Simulation summary

## In3GaSc2N6 [Cm]
MACE-MPA-0 (machine-learned potential) results
volume of the unit cell (24 atoms): 355.5 Å³
volume per atom: 14.81 Å³

## orthorhombic LaAsS [Pnma, #62]
r2SCAN+rVV10 results
volume of the unit cell (12 atoms): 284.8 Å³

## monoclinic Na₃Au(CO₃)₂ [C2/m, #12]
r2SCAN results
volume of the unit cell (48 atoms): 658.1 Å³
volume per atom: 13.71 Å³

## monoclinic CuMnF₄ [P2₁/c, #14]
r2SCAN+U results
volume of the unit cell (Z = 2): 147.4 Å³
volume per atom: 12.28 Å³